Simulation summary

compound; space group; functional; result
half-Heusler HoPtBi; -; GGA-PBE; "cell volume (12 atoms) 303.8 Å³; volume per atom 25.32 Å³"
trigonal Li2ZrN2; P-3m1; r²SCAN; cell volume (5 atoms) 50.55 Å³
tetragonal Hf3NbO8; P-4m2; GGA-PBEsol; "cell volume 128.0 Å³; number of atoms in the cell 12"
MgGeN2; R-3m; GGA-PBEsol; cell volume (hexagonal axes, 12 atoms) 113.7 Å³
LuNbSe4; P-6m2; LDA; cell volume (Z = 1) 134.6 Å³
tetragonal MnFeCo6; P4/mmm; optB86b-vdW; "cell volume 84.21 Å³; number of atoms in the cell 8; volume per atom 10.53 Å³"
monoclinic Pb2Nb2O7; C2/m; HSE06; cell volume (22 atoms) 398.6 Å³
orthorhombic Cs2Pt2NiSe4; Fmmm; r2SCAN+rVV10; "cell volume 1005 Å³; number of formula units Z 4"
monoclinic Si2SSe3; C2; GGA-PBEsol; "cell volume 588.7 Å³; number of formula units Z 4"
tetragonal Ca2YMg3; P4/mmm; r²SCAN; "cell volume 180.2 Å³; number of atoms in the cell 6"
tetragonal Cu2CoGeSe4; I-42m; r2SCAN+rVV10; "cell volume 336.0 Å³; number of atoms in the cell 16"
ZrMoN2; Amm2; r2SCAN+D3(BJ)+SOC; "cell volume 176.3 Å³; number of formula units Z 4"
rhombohedral ordered AgI0.5Cl0.5; R32; r²SCAN; cell volume (hexagonal axes, 36 atoms) 1391 Å³
La2ZnTiO6; P21/c; r²SCAN; cell volume (Z = 2) 247.3 Å³
RbNa2Ca2Nb5O16; P4/mmm; HSE06; "cell volume 351.3 Å³; number of formula units Z 1"
Al5As2P3; R3m; r²SCAN; "cell volume (hexagonal axes) 643.7 Å³; number of formula units Z 3; volume per atom 21.46 Å³"
triclinic Ti16Ge8O47Te; P1; HSE06; "cell volume 1394 Å³; number of formula units Z 1"
BiSbS3; C2/m; rev-vdW-DF2; cell volume (20 atoms) 498.4 Å³
monoclinic Fe5Ga3Ge2; C2/m; r²SCAN; cell volume (Z = 2) 260.8 Å³
tetragonal Rh2Th3B2N3; I4/mmm; r²SCAN; "cell volume 288.8 Å³; number of atoms in the cell 20"
Zn6Ge5SiAs12; I-4; r²SCAN; "cell volume 1073 Å³; number of atoms in the cell 48; volume per atom 22.35 Å³"
Cd2OS; I-42d; r²SCAN; "cell volume 324.2 Å³; number of atoms in the cell 16"
trigonal Ta4Mn6NiAu; P-3m1; GGA-PBEsol; cell volume (Z = 1) 157.9 Å³
Mn2RuSi; F-43m; HSE06; "cell volume 218.3 Å³; number of formula units Z 4; volume per atom 13.64 Å³"